When the point defect Li_Sr in tetragonal strontium magnesium molybdate is calculated with r²SCAN with HSE06 band edges (remark: further charges may be stable), the (-/+) defect level above the top of the valence band is 0.86 eV and the (-/+) defect level below the bottom of the conduction band is 2.68 eV.

When the point defect Se_In in In2Se2S (space group I4_1md) is calculated with r²SCAN+rVV10 with HSE06 band edges (remark: further charges may be stable), the (0/+) defect level above the top of the valence band is 0.69 eV, the (0/+) defect level below the bottom of the conduction band is 1.66 eV, the (-/0) defect level above the top of the valence band is 1.11 eV, the (-/0) defect level below the bottom of the conduction band is 1.24 eV, the (3-/-) defect level above the top of the valence band is 1.75 eV and the (3-/-) defect level below the bottom of the conduction band is 0.60 eV.

We ran r²SCAN with HSE06 band edges on the point defect Va_O in monoclinic fergusonite lutetium niobate (at (0.25, 0.03, 0.79), Wyckoff 8f) and found that its (+/2+) defect level above the top of the valence band is 3.35 eV, its (+/2+) defect level below the bottom of the conduction band is 1.88 eV, its (0/+) defect level above the top of the valence band is 3.84 eV, its (0/+) defect level below the bottom of the conduction band is 1.39 eV, its (-/0) defect level above the top of the valence band is 4.61 eV and its (-/0) defect level below the bottom of the conduction band is 0.62 eV.

We ran r²SCAN with HSE06 band edges on the point defect H_i in VCa3N3 (space group Cmcm) and found that its (0/+) defect level above the top of the valence band is 0.93 eV and its (0/+) defect level below the bottom of the conduction band is 0.95 eV.

When the point defect Si_i in strontium metasilicate (SrSiO3) (space group P-1) is calculated with HSE06 (remark: further charges may be stable), the (2+/4+) defect level above the top of the valence band is 2.63 eV, the (2+/4+) defect level below the bottom of the conduction band is 3.56 eV, the (0/2+) defect level above the top of the valence band is 4.05 eV, the (0/2+) defect level below the bottom of the conduction band is 2.14 eV, the (-/0) defect level above the top of the valence band is 4.58 eV and the (-/0) defect level below the bottom of the conduction band is 1.61 eV.

We ran r²SCAN with HSE06 band edges on W on As's site in SrAs2O6 (space group P-31m) (remark: further charges may be stable) and found that its (0/+) defect level above the top of the valence band is 3.62 eV and its (0/+) defect level below the bottom of the conduction band is 1.97 eV.

When the point defect Li_Sr in Sr3GeO (space group Pnma) (Wyckoff position 8d at (0.22, 0.03, 0.72)) is calculated with r²SCAN+rVV10 with HSE06 band edges, the (-/0) defect level above the top of the valence band is 0.01 eV and the (-/0) defect level below the bottom of the conduction band is 0.73 eV.

We ran r2SCAN on the (Zn_In + C_P) complex in zinc-blende indium phosphide (remark: C_P–Zn_In(+3) has rearranged away from the named sites; C_P–Zn_In(+2) can rearrange into a lower defect; the host may rearrange around C_P–Zn_In(+2); at or just beyond a band edge in HSE06) and found that its (2+/3+) defect level above the top of the valence band is -0.34 eV.